DFT results

Crystal; Space group; Functional; Remark; Result
MoFeCo6; P4/mmm; r²SCAN; -; "energy above hull 189 meV/atom; cohesive energy 4.70 eV/atom; states at Fermi level 0.95 per eV per atom; unenhanced Sommerfeld coefficient 17.92 mJ/(mol K²); density 9.36 g/cm³"
SrCuS2; Cmcm, No. 63; r²SCAN; -; "energy above hull 66 meV/atom; cohesive energy 4.21 eV/atom; states at Fermi level 0.14 per eV per atom; unenhanced Sommerfeld coefficient 1.32 mJ/(mol K²); density 3.88 g/cm³"
NiPdAu2; P4/mmm; r²SCAN; -; "energy above hull 85 meV/atom; cohesive energy 3.89 eV/atom; states at Fermi level 0.69 per eV per atom; unenhanced Sommerfeld coefficient 6.48 mJ/(mol K²); density 15.32 g/cm³; formation energy with spin-orbit coupling -0.009 eV/atom"
Co2CrTe6; R3, No. 146; r²SCAN; -; "energy above hull 140 meV/atom; cohesive energy 3.05 eV/atom; states at Fermi level 0.62 per eV per atom; unenhanced Sommerfeld coefficient 13.23 mJ/(mol K²); density 7.40 g/cm³; formation energy with spin-orbit coupling -0.101 eV/atom"
Sc4Rh5Al; P4/mmm, No. 123; r²SCAN; -; "energy above hull 33 meV/atom; cohesive energy 5.77 eV/atom; states at Fermi level 0.23 per eV per atom; unenhanced Sommerfeld coefficient 5.5 mJ/(mol K²); density 7.55 g/cm³"
Y2Hf3Si4; P2_1/c, No. 14; r²SCAN; -; "energy above hull 0.0 meV/atom; cohesive energy 6.00 eV/atom; states at Fermi level 0.61 per eV per atom; unenhanced Sommerfeld coefficient 12.96 mJ/(mol K²); density 7.78 g/cm³; formation energy with spin-orbit coupling -0.885 eV/atom"
La2CuZn4Ge3; P-4m2, No. 115; r²SCAN; -; "energy above hull 40 meV/atom; cohesive energy 3.45 eV/atom; states at Fermi level 0.17 per eV per atom; unenhanced Sommerfeld coefficient 4.1 mJ/(mol K²); density 7.15 g/cm³"
Sc6Ni2Pd; Immm, No. 71; r²SCAN; -; "energy above hull 21 meV/atom; cohesive energy 4.60 eV/atom; states at Fermi level 0.88 per eV per atom; unenhanced Sommerfeld coefficient 18.72 mJ/(mol K²); density 4.73 g/cm³"
MnCu4Zn; C2/m, No. 12; r²SCAN; -; "energy above hull 33 meV/atom; cohesive energy 3.43 eV/atom; states at Fermi level 0.28 per eV per atom; unenhanced Sommerfeld coefficient 3.90 mJ/(mol K²); density 8.43 g/cm³"
SmRu4Sn6; I-42m; r²SCAN; 4f levels left out; "energy above hull 0.0 meV/atom; states at Fermi level 0.59 per eV per atom; unenhanced Sommerfeld coefficient 15.2 mJ/(mol K²); density 9.06 g/cm³; formation energy with spin-orbit coupling -0.342 eV/atom"
CaAgAuAl2; Imm2, No. 44; r²SCAN; -; "energy above hull 99 meV/atom; cohesive energy 3.54 eV/atom; states at Fermi level 0.45 per eV per atom; unenhanced Sommerfeld coefficient 5.30 mJ/(mol K²); density 6.46 g/cm³; formation energy with spin-orbit coupling -0.437 eV/atom"
Sc5O2; C2/c, No. 15; r²SCAN; -; "energy above hull 47 meV/atom; cohesive energy 5.48 eV/atom; states at Fermi level 0.17 per eV per atom; unenhanced Sommerfeld coefficient 2.80 mJ/(mol K²); density 3.64 g/cm³"
AgMnIn2Se4; Fmm2, No. 42; r²SCAN+rVV10; -; "energy above hull 113 meV/atom; cohesive energy 3.39 eV/atom; states at Fermi level 0.19 per eV per atom; unenhanced Sommerfeld coefficient 3.52 mJ/(mol K²); density 5.38 g/cm³"
PtAu3In2; C2/m, No. 12; r²SCAN; -; "energy above hull 73 meV/atom; cohesive energy 3.70 eV/atom; states at Fermi level 0.30 per eV per atom; unenhanced Sommerfeld coefficient 4.32 mJ/(mol K²); density 14.6 g/cm³; formation energy with spin-orbit coupling -0.227 eV/atom"
HfTiB4; P6/mmm; r²SCAN; -; "energy above hull 12 meV/atom; cohesive energy 7.05 eV/atom; states at Fermi level 0.11 per eV per atom; unenhanced Sommerfeld coefficient 1.56 mJ/(mol K²); density 8.11 g/cm³; formation energy with spin-orbit coupling -1.080 eV/atom"
MnRhCu2; P4/mmm, No. 123; r²SCAN; -; "energy above hull 38 meV/atom; cohesive energy 4.29 eV/atom; states at Fermi level 0.40 per eV per atom; unenhanced Sommerfeld coefficient 3.80 mJ/(mol K²); density 9.25 g/cm³"